Computed values

We ran r2SCAN on La₂Au₆Si₃ (space group P6̄2m, hexagonal) and found that its unscreened free-electron (Drude) plasma energy is 3.55 eV, its lowest bare plasma energy over all polarisations is 2.93 eV, its lowest-energy plasmon is 12.28 eV, its quasi-static Q_LSPR (−ε1/ε2) at 633 nm is 0.16, its solar absorptance αs (opaque) is 42 % and its visible light transmittance of a 10 nm film is 33 %.